Crystal; Symmetry; System; Functional; Result
tetragonal HgAsP; P41212; temperature: 600, bands: hse06, carriers: electrons, doping: 19; AMSET without the carriers' screening of phonons (r2SCAN's bands fitted to HSE06's, with spin-orbit coupling); Seebeck coefficient calculated with AMSET at 600 K and an electron concentration of 10¹⁹ cm⁻³ -220 μV/K
orthorhombic Zn2AsP; Pca21; temperature: 600, bands: hse06, carriers: electrons, doping: 19; AMSET without the carriers' screening of phonons (r2SCAN's bands fitted to HSE06's, with spin-orbit coupling); "Seebeck coefficient calculated with AMSET at 600 K and an electron concentration of 10¹⁹ cm⁻³ -365 μV/K; AMSET power factor at 600 K and optimal electron doping 52.1 μW/(cm K²); peak n-type thermoelectric power factor S²σ at 600 K along the most favorable axis, from AMSET 66.7 μW/(cm K²); best-to-worst-axis S²σ ratio at 600 K from AMSET, at the electron concentration that maximizes the best-axis S²σ 1.8; peak n-type ZT at 600 K with an assumed lattice thermal conductivity 1.51"
orthorhombic ScAgBaTe3; Cmcm; temperature: 600, bands: hse06, carriers: electrons, doping: 19; AMSET without the carriers' screening of phonons (r2SCAN's bands fitted to HSE06's, with spin-orbit coupling); "Seebeck coefficient calculated with AMSET at 600 K and an electron concentration of 10¹⁹ cm⁻³ -347 μV/K; AMSET power factor at 600 K and optimal electron doping 4.2 μW/(cm K²); peak n-type thermoelectric power factor S²σ at 600 K along the most favorable axis, from AMSET 10.5 μW/(cm K²); best-to-worst-axis S²σ ratio at 600 K from AMSET, at the electron concentration that maximizes the best-axis S²σ 16.7; peak n-type ZT at 600 K with an assumed lattice thermal conductivity 0.21"
BiCuSe2; Pnma; temperature: 600, bands: hse06, carriers: electrons, doping: 19; AMSET without the carriers' screening of phonons (r2SCAN's bands fitted to HSE06's, with spin-orbit coupling); "Seebeck coefficient calculated with AMSET at 600 K and an electron concentration of 10¹⁹ cm⁻³ -458 μV/K; AMSET power factor at 600 K and optimal electron doping 31.0 μW/(cm K²); peak n-type thermoelectric power factor S²σ at 600 K along the most favorable axis, from AMSET 64.0 μW/(cm K²); best-to-worst-axis S²σ ratio at 600 K from AMSET, at the electron concentration that maximizes the best-axis S²σ 13.2; peak n-type ZT at 600 K with an assumed lattice thermal conductivity 0.84"
orthorhombic HgAs4; P212121; temperature: 600, bands: hse06, carriers: electrons, doping: 19; AMSET without the carriers' screening of phonons (r2SCAN's bands fitted to HSE06's, with spin-orbit coupling); "Seebeck coefficient calculated with AMSET at 600 K and an electron concentration of 10¹⁹ cm⁻³ -333 μV/K; AMSET power factor at 600 K and optimal electron doping 17.1 μW/(cm K²); peak n-type thermoelectric power factor S²σ at 600 K along the most favorable axis, from AMSET 19.5 μW/(cm K²); best-to-worst-axis S²σ ratio at 600 K from AMSET, at the electron concentration that maximizes the best-axis S²σ 1.6; peak n-type ZT at 600 K with an assumed lattice thermal conductivity 0.67"